[GGA-PBE] CdMnTe2 (Pmn21) (remark: not the ground state): unit cell volume = 270.1 Å³, number of formula units Z = 2
[r²SCAN] intermetallic ZrTiPd (#129): unit cell volume = 107.8 Å³, number of atoms in the cell = 6, volume per atom = 17.97 Å³
[r2SCAN+SOC] intermetallic BaPdCuGa2 (#129): unit cell volume = 211.8 Å³, number of formula units Z = 2, volume per atom = 21.18 Å³
[PET-OMat-S (machine-learned potential)] CoSn2 (Fddd): unit cell volume (48 atoms) = 895.4 Å³
[PET-OMAD-S (machine-learned potential)] HfZr2TiN2 (Amm2): unit cell volume = 175.4 Å³, number of atoms in the cell = 12
[GGA-PBEsol] VNi5As (P4/mmm): unit cell volume = 82.87 Å³, number of atoms in the cell = 7
[GGA-PBEsol] intermetallic BaZrAu2Ga2 (#38): unit cell volume (12 atoms) = 269.0 Å³
[HSE12s] intermetallic YFeAl2 (#63) (remark: doubtful: the cell isn't fully relaxed): unit cell volume = 312.5 Å³, number of atoms in the cell = 16
[HSE] vanadium platinum oxide (VPtO4) (#109) (remark: not the ground state): unit cell volume (24 atoms) = 244.5 Å³
[r2SCAN+U] cobalt oxide (CoO) (#166): unit cell volume (hexagonal axes, 6 atoms) = 58.02 Å³
[r²SCAN] SrCaMnGeO6 (Pc): unit cell volume = 214.4 Å³, number of formula units Z = 2, volume per atom = 10.72 Å³
[r2SCAN+rVV10] potassium scandium telluride (KSc24Te27) (#189): unit cell volume = 1435 Å³, number of formula units Z = 1
[GGA-PBE] yttrium nickel silicide (YNi2Si2) (#139): unit cell volume (10 atoms) = 150.9 Å³
[GGA-PBE] NaTl-type ZnLi (#227): unit cell volume (16 atoms) = 226.5 Å³
[MACE-MPA-0 (machine-learned potential)] samarium nitride (SmN) (#225): unit cell volume = 130.4 Å³, number of formula units Z = 4, volume per atom = 16.31 Å³
[r2SCAN+rVV10] rubidium strontium niobium oxide (Rb2Sr2Nb3O10) (#139): unit cell volume (34 atoms) = 488.2 Å³